With r²SCAN+rVV10, we obtain for a-La0.5Ta0.5O2 (remark: a learned potential made the glass) a minimum thermal conductivity at 300 K (Cahill-Pohl model) of 0.73 W/mK, a Cahill-Pohl minimum thermal conductivity at high temperature of 0.79 W/mK, a longitudinal wave velocity of 4.19 km s⁻¹ and a v_T of 2.14 km s⁻¹.